DFT results

Q: What does r2SCAN+rVV10 with HSE06 band edges give for InSe on MoSeTe (remark: this method failed a lab check: barrier for holes)?
A: The VBO (MoSeTe relative to InSe) is 1.414 eV.

Q: What does r2SCAN+rVV10 with HSE06 band edges give for 1L-WTeSe/1L-WSTe (remark: this method failed a lab check: barrier for holes)?
A: The VBO (WSTe relative to WTeSe) is 0.723 eV.

Q: What does r2SCAN+rVV10 with HSE06 band edges give for 1L-Cu2WS4/1L-GaSe (remark: this method failed a lab check: barrier for holes)?
A: The VBO (GaSe relative to Cu2WS4) is 0.004 eV.

Task: estimate the r2SCAN+rVV10 with HSE06 band edges result for 1L-PtTeSe/1L-ZrSe2 (remark: this method failed a lab check: barrier for holes).
Answer: VBO (ZrSe2 relative to PtTeSe) -0.298 eV

Task: estimate the r2SCAN+rVV10 with HSE06 band edges result for In2Se3-tet on PtSeTe (remark: this method failed a lab check: barrier for holes).
Answer: VBO (PtSeTe relative to In2Se3-tet) 0.639 eV

Q: What does r2SCAN+rVV10 with HSE06 band edges give for 1L-MoSSe/1L-Bi2Te3 (remark: this method failed a lab check: barrier for holes)?
A: The VBO (Bi2Te3 relative to MoSSe) is -0.0407 eV.

Task: estimate the r2SCAN+rVV10 with HSE06 band edges result for 1L-Mo0.75W0.25Se2/1L-SnS (remark: this method failed a lab check: barrier for holes).
Answer: VBO (SnS relative to Mo0.75W0.25Se2) 0.400 eV

Q: What does r2SCAN+rVV10 with HSE06 band edges give for 1L-WSSe/1L-WTeSe (remark: this method failed a lab check: barrier for holes)?
A: The VBO (WTeSe relative to WSSe) is -0.157 eV.

Q: What does r2SCAN+rVV10 with HSE06 band edges give for 1L-PtTe2/1L-WSeTe (remark: this method failed a lab check: barrier for holes)?
A: The VBO (WSeTe relative to PtTe2) is -0.215 eV.

Task: estimate the r2SCAN+rVV10 with HSE06 band edges result for 1L-Mo0.25W0.75Se2/1L-MoSSe (remark: this method failed a lab check: barrier for holes).
Answer: VBO (MoSSe relative to Mo0.25W0.75Se2) -0.254 eV

Task: estimate the r2SCAN+rVV10 with HSE06 band edges result for GaTe on HfS2 (remark: this method failed a lab check: barrier for holes).
Answer: VBO (HfS2 relative to GaTe) -1.20 eV

Q: What does r2SCAN+rVV10 with HSE06 band edges give for 1L-InOCl/1L-SnS2 (remark: this method failed a lab check: barrier for holes)?
A: The VBO (SnS2 relative to InOCl) is 1.32 eV.

Q: What does r2SCAN+rVV10 with HSE06 band edges give for 1L-ZrS2/1L-HfNI (remark: this method failed a lab check: barrier for holes)?
A: The VBO (HfNI relative to ZrS2) is 1.74 eV.

Q: What does r2SCAN+rVV10 with HSE06 band edges give for BiOCl on PtSSe (remark: this method failed a lab check: barrier for holes)?
A: The VBO (PtSSe relative to BiOCl) is 2.18 eV.

Q: What does r2SCAN+rVV10 with HSE06 band edges give for 1L-MoTeSe/1L-SnS2 (remark: this method failed a lab check: barrier for holes)?
A: The VBO (SnS2 relative to MoTeSe) is -1.592 eV.

Q: What does r2SCAN+rVV10 with HSE06 band edges give for 1L-PtSSe/1L-ZrS2 (remark: this method failed a lab check: barrier for holes)?
A: The VBO (ZrS2 relative to PtSSe) is -0.903 eV.

Q: What does r2SCAN+rVV10 with HSE06 band edges give for 1L-BiITe/1L-MoTe2 (remark: this method failed a lab check: barrier for holes)?
A: The VBO (MoTe2 relative to BiITe) is 0.679 eV.

Q: What does r2SCAN+rVV10 with HSE06 band edges give for 1L-InOBr/1L-In2Se3-oct (remark: this method failed a lab check: barrier for holes)?
A: The VBO (In2Se3-oct relative to InOBr) is 1.06 eV.

Task: estimate the r2SCAN+rVV10 with HSE06 band edges result for 1L-InSe/1L-ZrNCl (remark: this method failed a lab check: barrier for holes).
Answer: VBO (ZrNCl relative to InSe) -0.951 eV

Q: What does r2SCAN+rVV10 with HSE06 band edges give for 1L-SnO/1L-HfS2 (remark: this method failed a lab check: barrier for holes)?
A: The VBO (HfS2 relative to SnO) is -0.637 eV.

Task: estimate the r2SCAN+rVV10 with HSE06 band edges result for 1L-Mo0.75W0.25Se2/1L-WSe2 (remark: this method failed a lab check: barrier for holes).
Answer: VBO (WSe2 relative to Mo0.75W0.25Se2) 0.272 eV

Q: What does r2SCAN+rVV10 with HSE06 band edges give for 1L-TeO2/1L-WS2 (remark: this method failed a lab check: barrier for holes)?
A: The VBO (WS2 relative to TeO2) is 0.786 eV.

Task: estimate the r2SCAN+rVV10 with HSE06 band edges result for MgAl2S4 on PdSe2 (remark: this method failed a lab check: barrier for holes).
Answer: VBO (PdSe2 relative to MgAl2S4) 0.0174 eV

Q: What does r2SCAN+rVV10 with HSE06 band edges give for 1L-SnSe2/1L-Mo0.25W0.75S2 (remark: this method failed a lab check: barrier for holes)?
A: The VBO (Mo0.25W0.75S2 relative to SnSe2) is 0.533 eV.